1. VCoSi in R-3m: SevenNet-l3i5 (machine-learned potential) Hill shear modulus 18.66 GPa, Hill Young's modulus EH 54.19 GPa, single-crystal elastic constant C11 231.7 GPa, single-crystal elastic constant C12 196.3 GPa, single-crystal elastic constant C13 158.0 GPa, single-crystal elastic constant C33 222.8 GPa
2. SnZnCu2STe3 in No. 8: MACE-MPA-0 (machine-learned potential) Hill shear modulus 17.80 GPa, Hill Young's modulus EH 47.30 GPa, Poisson's ratio (Hill) 0.329, vL (polycrystal) 3.544 km/s, vt (polycrystal) 1.791 km/s, Debye characteristic temperature from elastic data 198.9 K
3. Sn2HgBeAs4 in No. 121: MACE-MPA-0 (machine-learned potential) Hill shear modulus 20.04 GPa, Hill Young's modulus EH 53.73 GPa, single-crystal elastic constant C11 75.99 GPa, single-crystal elastic constant C12 48.46 GPa, single-crystal elastic constant C13 47.86 GPa, single-crystal elastic constant C33 66.99 GPa
4. GaPtNb6 in No. 139: PET-MAD-S 1.6 (machine-learned potential) Hill shear modulus 50.54 GPa, Hill Young's modulus EH 137.9 GPa, single-crystal elastic constant C11 277.2 GPa, single-crystal elastic constant C12 185.3 GPa, single-crystal elastic constant C13 87.04 GPa, single-crystal elastic constant C33 265.7 GPa
5. GaCu2Ti in No. 216: SevenNet-0 (machine-learned potential) Hill shear modulus 6.87 GPa, Hill Young's modulus EH 20.26 GPa, single-crystal elastic constant C11 134.8 GPa, single-crystal elastic constant C12 132.1 GPa, single-crystal elastic constant C44 16.99 GPa, Poisson's ratio (Hill) 0.475
6. GeGa2S4 in C2/m: PET-MAD-S 1.6 (machine-learned potential) Hill shear modulus 22.08 GPa, Hill Young's modulus EH 48.15 GPa, Poisson's ratio (Hill) 0.090, vL (polycrystal) 3.599 km/s, vt (polycrystal) 2.415 km/s, Debye characteristic temperature from elastic data 283.2 K
7. Sc2N in No. 166: PET-OMat-S (machine-learned potential) Hill shear modulus 53.17 GPa, Hill Young's modulus EH 134.0 GPa, single-crystal elastic constant C11 217.9 GPa, single-crystal elastic constant C12 55.90 GPa, single-crystal elastic constant C13 25.70 GPa, single-crystal elastic constant C33 193.1 GPa
8. CsLiZrF6 in P312: SevenNet-0 (machine-learned potential) Hill shear modulus 9.51 GPa, Hill Young's modulus EH 24.88 GPa, single-crystal elastic constant C11 40.26 GPa, single-crystal elastic constant C12 18.41 GPa, single-crystal elastic constant C13 13.22 GPa, single-crystal elastic constant C33 28.29 GPa
9. rock salt silver(I) iodide: GGA-PBEsol Hill shear modulus 13.95 GPa, Hill Young's modulus EH 38.10 GPa, single-crystal elastic constant C11 73.99 GPa, single-crystal elastic constant C12 33.59 GPa, single-crystal elastic constant C44 10.85 GPa, highest phonon frequency at q = 0 for the cell used in the calculation 109.5 1/cm; vs measured: AgI (β, P63mc): shear modulus = 4.4 GPa, Young's modulus = 12 GPa
10. Rb2Sb2SSe3 in No. 1: PET-OMAD-S (machine-learned potential) Hill shear modulus 6.68 GPa, Hill Young's modulus EH 17.25 GPa, Poisson's ratio (Hill) 0.292, vL (polycrystal) 2.356 km/s, vt (polycrystal) 1.278 km/s, Debye characteristic temperature from elastic data 130.2 K
11. NiMg2Sr in No. 63: PET-OMat-S (machine-learned potential) Hill shear modulus 18.55 GPa, Hill Young's modulus EH 47.13 GPa, Poisson's ratio (Hill) 0.270, vL (polycrystal) 4.187 km/s, vt (polycrystal) 2.349 km/s, Debye characteristic temperature from elastic data 269.6 K
12. CuCo2Zr2 in No. 15: EAM (force field) (remark: doubtful: it relaxed to a cell whose proportions differ from the given one's by over 8%) Hill shear modulus 42.41 GPa, Hill Young's modulus EH 115.3 GPa, Poisson's ratio (Hill) 0.360, vL (polycrystal) 4.896 km/s, vt (polycrystal) 2.292 km/s, Debye characteristic temperature from elastic data 311.7 K